DFT results

crystal; space group; functional; result
GaPrZn; P6_3/mmc; r2SCAN; "orbital-resolved DOS at EF for Pr 5d (eV⁻¹ per Pr atom) 0.80; orbital-resolved DOS at EF for Zn 3d (eV⁻¹ per Zn atom) 0.013; orbital-resolved DOS at EF for Ga 4s (eV⁻¹ per Ga atom) 0.004; orbital-resolved DOS at EF for Ga 4p (eV⁻¹ per Ga atom) 0.25"
Ag4La5Mg; P4/mmm; r2SCAN; "orbital-resolved DOS at EF for La 5d (eV⁻¹ per La atom) 1.19; orbital-resolved DOS at EF for La 4f (eV⁻¹ per La atom) 0.11; orbital-resolved DOS at EF for Ag 4d (eV⁻¹ per Ag atom) 0.072"
AsCa5Ni2; I4/mcm; r2SCAN; "orbital-resolved DOS at EF for Ca 3d (eV⁻¹ per Ca atom) 0.23; orbital-resolved DOS at EF for Ni 3d (eV⁻¹ per Ni atom) 0.27; orbital-resolved DOS at EF for As 4s (eV⁻¹ per As atom) 0.007; orbital-resolved DOS at EF for As 4p (eV⁻¹ per As atom) 0.17"
La6Co2Cu; Immm; r2SCAN; "orbital-resolved DOS at EF for La 5d (eV⁻¹ per La atom) 0.78; orbital-resolved DOS at EF for La 4f (eV⁻¹ per La atom) 0.078; orbital-resolved DOS at EF for Co 3d (eV⁻¹ per Co atom) 0.42; orbital-resolved DOS at EF for Cu 3d (eV⁻¹ per Cu atom) 0.076"
AlLaNiZn; R3m; r2SCAN; "orbital-resolved DOS at EF for La 5d (eV⁻¹ per La atom) 1.28; orbital-resolved DOS at EF for La 4f (eV⁻¹ per La atom) 0.11; orbital-resolved DOS at EF for Ni 3d (eV⁻¹ per Ni atom) 0.57; orbital-resolved DOS at EF for Zn 3d (eV⁻¹ per Zn atom) 0.016; orbital-resolved DOS at EF for Al 3p (eV⁻¹ per Al atom) 0.75"
AuB2Zr2; Cmmm; r2SCAN; "orbital-resolved DOS at EF for Zr 4d (eV⁻¹ per Zr atom) 0.79; orbital-resolved DOS at EF for Au 5d (eV⁻¹ per Au atom) 0.15; orbital-resolved DOS at EF for B 2p (eV⁻¹ per B atom) 0.15"
MnNi4Sn; C2/m; r2SCAN; "orbital-resolved DOS at EF for Mn 3d (eV⁻¹ per Mn atom) 0.28; orbital-resolved DOS at EF for Ni 3d (eV⁻¹ per Ni atom) 0.52; orbital-resolved DOS at EF for Sn 5s (eV⁻¹ per Sn atom) 0.047; orbital-resolved DOS at EF for Sn 5p (eV⁻¹ per Sn atom) 0.24"
Ir5Mn; Amm2; r2SCAN; "orbital-resolved DOS at EF for Mn 3d (eV⁻¹ per Mn atom) 0.58; orbital-resolved DOS at EF for Ir 5d (eV⁻¹ per Ir atom) 0.96"